DFT results

According to r2SCAN meta-GGA, K2LiInF6 in Fm-3m, No. 225 has a ΔHf of -3.03 eV per atom.

According to r2SCAN meta-GGA, ScZr4 in I4/m, No. 87 has a DOS at EF of 1.47 per eV per atom.

According to r2SCAN meta-GGA, Na3Cd2PaS6 in C2/m has an n-type DOS effective mass of 31 m₀, a conduction band effective density of states Nc at room temperature of 4.4e+21 cm^-3, an energy offset of the second conduction band from the first of 0.16 eV, a hole eff. mass of 1.3 m₀, a DOS effective mass m*_DOS (holes) of 3.2 m₀ and a VB effective density of states at room temperature of 1.4e+20 cm^-3.

At the r2SCAN meta-GGA level, SrCaTiO4 in I4mm, No. 107 shows an energy separation ΔE to the next valence band of 0.19 eV.

At the r²SCAN with spin–orbit coupling level, conduction electrons in Cs4CaMg3F12 in R-3m, No. 166 shows a thermoelectric power (TEP) at 900 K with doping of 1e+18 per cubic centimetre of -536 μV/K, a thermoelectric power (TEP) at 900 K with doping of 1e+19 per cubic centimetre of -340 μV/K and a thermoelectric power (TEP) at 900 K with doping of 1e+20 per cubic centimetre of -157 μV/K.

At the r2SCAN meta-GGA level, Zr2Ag/Si(110) shows an interface energy E_int of -0.95 J m⁻².

According to r2SCAN meta-GGA, Ga6PAs4Sb in P3m1 (remark: without LO-TO splitting) has a highest-frequency Γ mode without LO–TO splitting of 354 cm^-1.

At the r²SCAN with spin–orbit coupling level, IrSiTe in P2_1/c, No. 14 (remark: The undoped crystal's own electrons and holes change the coefficient by 10 μV/K or more up to 10¹⁸ per cm³ at 900 K, and the second set's often at heavier doping and lower temperature too. Those values hang on the gap, and on giving electrons and holes the same relaxation time. r2SCAN usually makes a gap too narrow. HSE06 gives these bands a gap of 1.51 eV) shows an undoped Seebeck coefficient along the best-conducting direction at 600 K of 704 μV/K, an undoped Seebeck coefficient along the best-conducting direction at 900 K of 452 μV/K, an intrinsic Seebeck coefficient along the second most conductive axis at 600 K of 295 μV/K, an intrinsic Seebeck coefficient along the second most conductive axis at 900 K of 229 μV/K, a S (undoped, third-best conducting axis, 600 K) of -254 μV/K and a S (undoped, third-best conducting axis, 900 K) of -127 μV/K.